monoclinic PbZrSi2O7 (C2), in the unit cell of CaZrSi2O7 / evGW0@PBEsol / computed direct band gap: 5.640 eV
monoclinic Rb2SnTeS2 (C2/m) / r2SCAN+rVV10 shifted to the HSE06 gap / computed absorption onset relative to the band gap: 0.36 eV / direct absorption edge (α = 10 μm⁻¹): 3.22 eV / 589 nm absorption coefficient due to k-conserving transitions: 0.00 per μm / ideal solar conversion efficiency of a 0.5 micron thick PV cell without phonon-assisted absorption: 5.8 %
orthorhombic Na3AgO2 (Ibam), Sr_{Ag} defect / r2SCAN with HSE06 band edges / charge-state transition level (0/+1) referenced to the VBM: 2.08 eV / charge-state transition level (0/+1) under the CBM: 0.20 eV
orthorhombic Li2GeSe3 (Imm2) / HSE06 (remark: without LO-TO splitting) / highest Γ-point phonon frequency: 360 cm^-1
monoclinic GaAl2As3 (Cc) / r2SCAN with spin–orbit coupling / thermopower of the undoped material at 900 K assuming DOS-proportional scattering: -241 μV K⁻¹
Mg2MnTe3 (Cc) / r2SCAN+rVV10 / 11 component of the elastic stiffness tensor in Voigt notation: 60.4 GPa / 12 component of the elastic stiffness tensor in Voigt notation: 31.7 GPa / 13 component of the elastic stiffness tensor in Voigt notation: 28.1 GPa / 22 component of the elastic stiffness tensor in Voigt notation: 60.3 GPa / 23 component of the elastic stiffness tensor in Voigt notation: 28.0 GPa / 33 component of the elastic stiffness tensor in Voigt notation: 63.4 GPa
tetragonal Pt2AuGa2 (P4/mbm) / r2SCAN / zz component of the Ga electric-field-gradient tensor in its principal axis system: -7.24 ×10²¹ V/m² / ηQ(Ga): 0.70 / absolute value of eQV_zz/h at the gallium nucleus: 29.9 MHz / position of the highest-frequency peak in the gallium NQR spectrum: 16.1 MHz
BaSi/Si (111) metal-semiconductor junction, with interfacial Zr / r2SCAN with HSE06 band edges (remark: this method failed its lab check) / n-type Schottky barrier height: 0.38 eV / p-type Schottky barrier height: 0.74 eV
CaZrO3 (001) on Sr2Nb2O7 (010) / r2SCAN+rVV10 / separation work: 1.12 J/m2 / shortest distance across the interface: 2.33 angstrom / interface dipole Δ: -0.0799 eV
Ag2CuPtO4 (P2/m) / r2SCAN+U / E_hull: 0.0 meV per atom / calculated density: 8.51 g cm⁻³ / formation energy E_f calculated with spin–orbit coupling (SOC): -0.575 eV/atom
orthorhombic BaMgS2 (Pnma) / r2SCAN / bulk modulus K: 52 GPa
RbCrSe2 (R-3m), spins up-down-up-down / PBEsol / average nearest-neighbor distance: 2.747 angstrom
trigonal BaMg5Bi4 (P-3m1) / r2SCAN+rVV10 / specific heat at constant volume at 298 K: 0.218 J g⁻¹ K⁻¹
trigonal Ag2Sc2ZrS6 (P-31m) / r2SCAN shifted to the HSE06 gap / RI at 589 nm (polarization ⊥ c): 3.51 / refractive index at 589 nm for light polarized along c: 3.76
triclinic C8H24Cu5N34 (P-1) / r2SCAN+rVV10 / closest N–H contact distance: 1.02 angstrom / closest C–H contact distance: 1.09 angstrom / closest N–N contact distance: 1.14 angstrom / closest C–N contact distance: 1.47 angstrom / closest Cu–N contact distance: 1.94 angstrom
orthorhombic BaSrMgSbP (Cmc2_1), 600 K / r2SCAN+rVV10 / phonon thermal conductivity in the a direction inside one 100 nm grain: 1.7 W/(m K) / κL along b in a single 100 nm grain: 0.69 W/(m K) / intragrain lattice thermal conductivity along c for a grain size of 100 nm: 0.92 W/(m K)
monoclinic Mg2Ni3Al9 (C2/c) / r2SCAN / DOS at the Fermi level: 0.21 per eV per atom
orthorhombic V3SiO (Cmcm) / PBEsol+DMFT / largest paramagnetic-state d-shell local moment at long times: 0.294 Bohr magnetons / largest instantaneous d-shell magnetic moment: 1.887 Bohr magnetons / quasiparticle mass enhancement 1/Z: 1.412
triclinic K2TlMnI6 (P1) / r2SCAN+U+rVV10 / magnetic moment per atom: 0.41 μ_B/atom
AgSnO(AsO4) (C2/c), Mn on Sn's site, in equilibrium with the phases into which the crystal would decompose / r2SCAN with HSE06 band edges (remark: further charges may be stable) / E_f(q = -1, EF = E_VBM): 1.87 eV
Ca5CdSe6 (C2/m) / r2SCAN+rVV10 / n(Cd 4d) per atom summed over filled states: 10 / band center ε_4d − E_VBM of occupied Cd states: -7.77 eV / n(Se 4p) per atom summed over filled states: 5.4 / band center ε_4p − E_VBM of occupied Se states: -1.53 eV
EuPdGa3 (Cmcm) / r2SCAN / modulus of rigidity (G): 43.3 GPa / tensile modulus: 111 GPa / Poisson's ratio: 0.28 / calculated density: 8.00 g cm⁻³ / bulk modulus −V(∂P/∂V): 82.5 GPa / elastic anisotropy (universal index): 0.27
Ca6Ag5 (Immm) / r2SCAN / hyperbolic bandwidth: 0.00 eV / avg. Im ε_inter for λ from 800 to 2500 nm: 27
orthorhombic AuGeTe (Pmn2_1), wavelength: 633, thickness: 10 / r2SCAN / CIELAB a*: -2 / yellowness (b*): -1 / C*: 2 / flat-surface solar absorptance: 49 % / visible light transmittance of a film 10 nm thick: 18 % / width of the photon-energy range with indefinite permittivity: 0.09 eV